Li₂CaMgAl₂N₄ (Pc, #7) was studied in DD-r²SCANH, where its difference between the lowest direct and fundamental band gaps (E_dir − Eg) in DD-r2SCANH equals 0.00 eV.

C2/m In2Si2O7(010) on P63/mmc SrCuAs(0001) was studied in r²SCAN+rVV10 with HSE06 band edges, where its hole barrier from In₂Si₂O₇ into SrCuAs equals -2.65 eV and its electron barrier from SrCuAs into In₂Si₂O₇ equals 1.61 eV.

Within r²SCAN + SOC, negative charge carriers (e⁻) in rhombohedral barium cyanamide is found to have a thermopower at 300 K for a doping level of 1e+18 cm⁻³ of -470 μV K⁻¹, a thermopower at 300 K for a doping level of 1e+19 cm⁻³ of -276 μV K⁻¹, a thermopower at 300 K for a doping level of 1e+20 cm⁻³ of -107 μV K⁻¹ and a thermopower at 300 K for a doping level of 1e+21 cm⁻³ of -22 μV K⁻¹.

MgV2CN2 (P63/mmc) was studied in PBEsol, where its compression modulus equals 258 GPa.

Within r2SCAN, ordered Mg₀.₅Zn₀.₅Pd₇ (P4/mmm, #123) is found to have a plasma energy ħω_p of 4.89 eV, a root-mean-square Fermi velocity of 3.40 ×10⁵ m/s, a product of resistivity and mean free path of 8.50 ×10⁻¹⁶ Ω m², a min. plasma freq. of 4.31 eV, a maximum plasma frequency of 5.15 eV and a best-axis ρλ of 7.90 ×10⁻¹⁶ Ω m².

Ca₈Rh₂Pt (Cm, #8) was studied in r2SCAN, where its ρλ along the worst axis equals 31.9 ×10⁻¹⁶ Ω m².

Hole carriers in ZnGe₂F₆ (C2/c, #15) was studied in r²SCAN + SOC, where its thermopower at 600 K for a doping level of 1e+18 cm⁻³ equals 672 μV K⁻¹, its thermopower at 600 K for a doping level of 1e+19 cm⁻³ equals 474 μV K⁻¹, its thermopower at 600 K for a doping level of 1e+20 cm⁻³ equals 278 μV K⁻¹ and its thermopower at 600 K for a doping level of 1e+21 cm⁻³ equals 103 μV K⁻¹.

BaBS₃ (P1, #1) was studied in r²SCAN+rVV10 and r²SCAN, where its αe equals 3.35, its electron polaron binding energy equals 78 meV, its conduction-band polaron mass equals 2.6 m_e, its dimensionless Fröhlich hole–phonon coupling constant equals 4.08, its stabilisation energy of the hole polaron equals 98 meV and its average energy of the polar longitudinal-optic modes equals 22 meV.

Ba₃HfV₂O₉ (C2, #5) was studied in r²SCAN+U, where its average on-site force constant of Ba equals 127 N/m, its average on-site force constant of Hf equals 345 N/m, its average on-site force constant of V equals 328 N/m and its average on-site force constant of O equals 168 N/m.

In₈IrO₈ (Fm3̄m, #225) was studied in r2SCAN, where its ΔEf equals -1.46 eV/atom.

Within r2SCAN, Sc₂MgAg₂ (P4/mbm, #127) is found to have a density of states at the Fermi level of 1.02 per eV per atom.

Within Boltzmann transport at a constant relaxation time (r²SCAN's bands fitted to HSE06's, with spin-orbit coupling), chalcopyrite cadmium tin phosphide (temperature: 600, bands: hse06, doping: 21) is found to have a (S²σ)_max for electron doping (CRTA, τ = 10 fs, T = 600 K) of 3.1 μW/(cm K²), an n-type PF_max (best axis, 600 K, τ = 10 fs) of 3.2 μW/(cm K²), an n-type PF_best/PF_worst at 600 K and the optimal doping for the best axis of 1.0, a thermopower at 600 K for hole doping of 10²¹ cm⁻³ within the constant scattering time approximation of 88 μV K⁻¹, a hole conductivity effective mass at p = 10²¹ cm⁻³ and 600 K of 0.60 m_e and a Fermi surface complexity factor at a hole concentration of 10²¹ cm⁻³ and 600 K of 4.2.

Fr₂Sb₃ (Fmmm, #69) was studied in r²SCAN+rVV10, where its CBM effective mass equals 2.00 m_e.

Ni on Zn's site in AgZn3GaS5 (P1) (site 1a at 0.01 0.79 0.41) was studied in r²SCAN with HSE06 band edges (remark: further charges may be stable), where its E_ZPL (hole capture, initial charge -1) equals 1.92 eV, its dFC (hole capture, initial charge state -1) equals 0.22 eV, its average phonon energy ⟨ħω⟩ for hole trapping at a defect of charge -1 equals 28 meV, its Huang–Rhys factor S (lower bound, hole capture, q = -1) equals 7.9, its classical NMP hole-capture barrier (initial charge state -1) equals 3.26 eV and its emission maximum assuming radiative hole capture by a center of charge -1 equals 1.70 eV.

Within MACE-MPA-0 (machine-learned potential), TaNiSi (F4̄3m, #216) (+2% equibiaxial strain in (001)) is found to have a strain energy per atom of 11.86 meV per atom and a mean in-plane normal stress in the tension-positive convention of 6.156 GPa.

Within r2SCAN, ScNi₂Si₃ (I4/mmm, #139) (uniaxial [100] strain of +3%) is found to have an atomic volume of 14.3 Å³ per atom.